trigonal NaCaScF6 [#143]
functional: LDA
remark: doubtful: it includes the strain energy of another functional's geometry
E_form: -3.90 eV per atom